{"formula": "NaPH2", "sg": "Imm2, No. 44", "xc": "DFT-PBEsol", "conventional cell volume [Å³]": 119.3, "number of formula units Z": 2, "volume per atom [Å³]": 14.91}
{"formula": "PuCe2SrAs4", "sg": "P2/m, No. 10", "xc": "r2SCAN+rVV10", "conventional cell volume [Å³]": 220.6, "number of atoms in the cell": 8}
{"formula": "Na2TcO4", "sg": "Fd-3m", "xc": "DFT-r2SCAN", "conventional cell volume [Å³]": 740.9, "number of atoms in the cell": 56}
{"formula": "D023 HfAl3", "sg": "I4/mmm", "xc": "DFT-PBE", "remark": "doubtful: it relaxed to a cell whose proportions differ from the given one's by over 8%", "conventional cell volume [Å³]": 276.0, "number of atoms in the cell": 16}